When AgAlCu<sub>6</sub> (space group Cmmm, no. 65) is calculated with r2SCAN meta-GGA, the conventional cell volume is 201.1 Å³ and the number of atoms in the cell is 16. We ran PET-MAD-S 1.6 (machine-learned potential) on ordered Zn<sub>2</sub>S<sub>0.5</sub>Se<sub>0.5</sub>Po (space group I-42m, no. 121) and found that its volume of the unit cell (16 atoms) is 416.4 Å³.